r2SCAN+rVV10 gives CsGd2CuSeS3 (space group Cmcm) a formation energy from the elements of -1.88 eV per atom.
PBEsol+DMFT predicts that the Ba-Ni-Sn compound BaNiSn3 (space group I4mm) ((001) biaxial strain, ε∥ = +2%, ε⊥ = 0) has a largest lasting magnetic moment of any d shell in the paramagnetic regime of 0.030 μB, a highest instantaneous on-site magnetic moment of the d electrons of 0.950 μB and a quasiparticle mass enhancement of 1.109.
r2SCAN+U shifted to the HSE06 gap gives HoFeTeO6 (space group P-31c) a long-wavelength index of refraction of 1.95, an electronic part of the relative permittivity (εel) of 3.80, a refractive index at 589 nm of 1.99, an optical birefringence (λ → ∞) of 0.081, a birefringence at 589 nm of 0.091 and an Abbe number of 30.
r²SCAN predicts that the Nb-Pt-Ga compound Nb9Pt4Ga (space group I4/mcm) has an avg. Bader vol. (Nb) of 15.6 Å3, an avg. Bader vol. (Pt) of 19.9 Å3 and an avg. Bader vol. (Ga) of 17.4 Å3.
HSE06 + spin-orbit coupling gives holes in TlAlF4 (space group C2/c) (remark: The holes are so heavy that they may hop rather than move in bands, which the calculation assumes) a maximum power factor divided by relaxation time at 300 K of 22 ×10¹⁰ W/(m K² s), a maximum power factor divided by relaxation time at 600 K of 31 ×10¹⁰ W/(m K² s) and a maximum power factor divided by relaxation time at 900 K of 33 ×10¹⁰ W/(m K² s).
r²SCAN predicts that the Cr-Pd-Au compound Cr2Pd4Au3 (space group C2/m) has a bulk modulus B0 of 157 GPa.
r2SCAN+U predicts that LiVO(AsO4) (space group Pnma) (remark: without LO-TO splitting) has a highest optical phonon frequency at Γ of 1004 cm^-1.
PET-OMat-S (machine-learned potential) predicts that the Sc-Pd-Zn compound Sc3Pd2Zn (space group P4/mmm) has a bulk modulus B0 of 95 GPa.
r²SCAN predicts that the point defect V(Ge)^0 in Ca7Ge2NbN9 (space group P2_1/m) (2e (0.54, 0.25, 0.72), Ge-rich environment) has a net moment change of 0.0 μB.
PET-MAD-S 1.6 (machine-learned potential) gives La2Ir2GeSi (space group P4mm) a lowest zone-center optical phonon frequency (negative if imaginary) of 89.38 cm^-1.
GGA-PBEsol gives a (10-11)-oriented surface of Ba2SeH2 (space group P-3m1) (17.3 Å thick film) a surface energy γ of 0.69 J/m².
r²SCAN predicts that the zirconium niobium carbide ZrNb2C3 (space group Immm) has a shear modulus of 202 GPa and an elastic modulus of 489 GPa.
HSE predicts that Ba2N2S (space group C2/c) has a calculated bandgap of 1.28 eV.
r²SCAN predicts that the copper tantalum telluride Cu3TaTe4 (space group P-43m) has a calculated bandgap of 1.32 eV.
r²SCAN predicts that the Ni-In-Sn compound Ni3InSn5 (space group C2/m) has a 3d orbital population per Ni atom (occupied states) of 8.9, a Ni 3d-band center vs. EF (occupied states) of -2.48 eV, a 5s orbital population per In atom (occupied states) of 1.4, an In 5s-band center vs. EF (occupied states) of -5.21 eV, a 5p orbital population per In atom (occupied states) of 1.9 and an In 5p-band center vs. EF (occupied states) of -3.49 eV.
r²SCAN predicts that the strontium silver tungsten oxide Sr2AgWO6 (space group C2/m) has a C46 of -2.5 GPa.